Ca3UO6 (space group R-3)
functional: DFT-r2SCAN
nearest neighbours (U–O): 2.08 Å
nearest neighbours (Ca–O): 2.30 Å

MgHf2Ti3N6 (space group C2/m)
functional: DFT-r2SCAN
width of hyperbolic range: 0.00 eV
mean interband ε2 from 800 to 2500 nm: 31

Y3VO6 (space group Cmc21), temperature: 300
functional: DFT-r2SCAN
remark: without scattering by spins
lattice thermal conductivity in its best direction at 300 K by the Boltzmann equation in r2SCAN: 6.09 W/(m K)
mean lattice thermal conductivity with one isotope of each element at 300 K by the Boltzmann equation in r2SCAN: 4.70 W/(m K)
lattice thermal conductivity along a at 300 K by the Boltzmann equation in r2SCAN: 4.61 W/(m K)
lattice thermal conductivity along b at 300 K by the Boltzmann equation in r2SCAN: 3.40 W/(m K)
lattice thermal conductivity along c at 300 K by the Boltzmann equation in r2SCAN: 6.09 W/(m K)

TiV4Ga (space group Cmmm, #65)
functional: DFT-r2SCAN
log moment slope with log volume: 4.02
hydrostatic bulk modulus: 124 GPa

Ca2Ni3P4 (space group P-4m2, #115)
functional: DFT-r2SCAN
nearest neighbours (Ni–P): 2.24 Å
nearest neighbours (P–P): 2.27 Å
nearest neighbours (Ca–Ni): 2.91 Å

HfTi2NiCu2Al3 (space group Amm2)
functional: DFT-r2SCAN
field gradient Vzz (Hf): -13.4 ×10²¹ V/m²
field gradient's asymmetry (Hf): 0.82
quadrupole coupling size (Hf): 1091 MHz
highest NQR line (Hf): 217 MHz
field gradient Vzz (Ti): -3.16 ×10²¹ V/m²
field gradient's asymmetry (Ti): 0.60

R-3m RbTmS2(10-14) on F-43m InP(110)
functional: r2SCAN+rVV10
work of separation: 0.642 J/m²
shortest distance across: 2.62 Å
interface dipole: -1.29 eV

NbZrTa2Si2 (space group Fmm2, #42)
functional: PET-MAD-S 1.6 (machine-learned potential)
lowest optical phonon at the zone centre (negative if imaginary): 115.4 cm⁻¹

Tl3CoBr5 (space group I4/mcm, #140)
functional: DFT-HSE06
calculated least direct gap: 3.18 eV
calculated band gap with spin-orbit coupling: 3.02 eV

CdHg2ZnTe4 (space group P3m1)
functional: evGW0@r2SCAN
calculated smallest direct gap: 0.612 eV

CdZn2SeTe2 (space group P3m1, #156)
functional: DFT-PBEsol
bulk modulus: 49 GPa

Sc4GeN3 (space group P63/mmc)
functional: DFT-r2SCAN
volume: 13.3 Å³ per atom

CsTlHgCl6 (space group P312, #149)
functional: r2SCAN+rVV10
electron mass (in the ab plane): 1.3 m_e
electron mass (along c): 1.2 m_e

HfAuZn (space group P63/mmc, #194)
functional: DFT-r2SCAN
electrons per atom (filled shells, Hf 5d): 3.4
band centre from the Fermi level (filled shells, Hf 5d): -2.51 eV
electrons per atom (filled shells, Au 5d): 9.6
band centre from the Fermi level (filled shells, Au 5d): -5.46 eV
electrons per atom (filled shells, Zn 3d): 9.9
band centre from the Fermi level (filled shells, Zn 3d): -7.68 eV

BaSF (space group C2/m, #12)
functional: DFT-HSE06
electronic permittivity: 3.46
refractive index: 1.86
birefringence: 0.115
reflectance below the gap: 0.090
electronic polarisability: 7.36 Å³ per formula unit

In4AlSb3P2 (space group Cm, #8), +1% equibiaxial strain in (001), other strain components zero
functional: PET-OMAD-S (machine-learned potential)
lowest optical phonon at the zone centre (negative if imaginary): 38.62 cm⁻¹

LuInN2 (space group R-3m), temperature: 300
functional: Boltzmann equation in r2SCAN+rVV10
mean lattice thermal conductivity in r2SCAN with dispersion forces at 300 K: 16.3 W/(m K)
lattice thermal conductivity in its worst direction at 300 K by the Boltzmann equation in r2SCAN: 13.43 W/(m K)
ratio of the best direction's lattice thermal conductivity to the worst's at 300 K by the Boltzmann equation in r2SCAN: 1.32
mean width of the phonons, as a share of their frequency, at 300 K by the Boltzmann equation in r2SCAN: 2.16 %
share of the lattice thermal conductivity that is tunnelling between modes at 300 K by the Boltzmann equation in r2SCAN: 1.31 %

Bi2MoO6 (space group I-42m)
functional: DFT-r2SCAN
energy above hull: 116 meV/atom
cohesive energy: 4.66 eV/atom
density: 7.20 g/cm³
formation energy with spin-orbit coupling: -1.514 eV/atom
experimental value: Bi2MoO6 (γ, koechlinite, Pca21): density = 8.25 g/cm³ (X-ray density)

CF2OS (space group P21/c)
functional: rMS-RPBEl
remark: doubtful
hole mass (harmonic mean over directions): 3.320 m_e

MgZrN2 (space group I41/amd, #141)
functional: DFT-r2SCAN
percent change of axes for 1 percent of volume (a): 0.24
percent change of axes for 1 percent of volume (c): 0.52

LaMnCuP2 (space group F222, #22)
functional: SOGGA
net magnetic moment: 0.34 μB per atom

SmRh2B2C (space group I4/mmm, #139)
functional: DFT-r2SCAN
states at the Fermi level: 0.32 per eV per atom

RbCe2Cl6 (space group C2/c, #15)
functional: r2SCAN+U
volume: 34.6 Å³ per atom

CdZn2Se3 (space group P21/m, #11), ultrathin sheet, 2 layers thick
functional: PET-OMAD-S+D3(BJ) (machine-learned potential)
cleavage energy: 0.68 J/m²

C7H6Cl2N2S (space group P-1, #2)
functional: r2SCAN+rVV10
hole mass (at 13° from [01−1]): 3.0 m_e
hole mass (at 15° from [111]): 5.6 m_e
hole mass (at 29° from [1−10]): 16 m_e

CaAg8Ga4 (space group I4/mmm, #139)
functional: DFT-r2SCAN
field gradient Vzz (Ca): -0.21 ×10²¹ V/m²
field gradient's asymmetry (Ca): 0.00
quadrupole coupling size (Ca): 0.204 MHz
highest NQR line (Ca): 0.044 MHz
field gradient Vzz (Ga): -2.06 ×10²¹ V/m²
field gradient's asymmetry (Ga): 0.52

Y2Ir7B3 (space group P6/mmm, #191)
functional: DFT-r2SCAN
absorption of a small sphere in water (400 to 700 nm): 11 μm²/μm³
absorption of a small sphere in water (700 to 1350 nm): 4.5 μm²/μm³

PtCu3 (space group Pm-3m, #221), -1% equibiaxial strain in (110)
functional: PET-MAD-S 1.6 (machine-learned potential)
volume: 12.4 Å³ per atom

junction between InGaP (In fraction 0.5) and In0.375Al0.625As0.1875P0.8125 on GaAs(001)
functional: HSE06+SOC
electron barrier from the first layer into the second: -0.0373 eV
hole barrier from the first layer into the second: 0.182 eV
calculated first layer's gap: 1.94 eV
calculated second layer's gap: 2.08 eV

manganese nitrate (Mn(NO3)2) (space group Pa-3, #205)
functional: r2SCAN+U
mean phonon frequency (Mn): 160 cm-1
mean phonon frequency (N): 947 cm-1
mean phonon frequency (O): 483 cm-1

BaHo2NiO5 (space group Immm, #71)
functional: r2SCAN+U
quadrupole coupling size (Ni): 52.7 MHz
highest NQR line (Ni): 26.3 MHz

Be2SnGeAs4 (space group I-4, #82)
functional: DFT-r2SCAN
field gradient Vzz (As): -20.4 ×10²¹ V/m²
field gradient's asymmetry (As): 0.57
quadrupole coupling size (As): 153 MHz
highest NQR line (As): 80.7 MHz